| Crystal | Symmetry | Method | Energy above the hull (EAH) [meV atom⁻¹] | Cohesive energy per atom [eV atom⁻¹] | DOS(EF) [per eV per atom] | Band value of the electronic specific heat coefficient [mJ/(mol K²)] | Calculated density [g cm⁻³] |
|---|---|---|---|---|---|---|---|
| Ba3Ag2Al4 | C2/m | r2SCAN | 64 | 3.15 | 0.65 | 13.77 | 4.52 |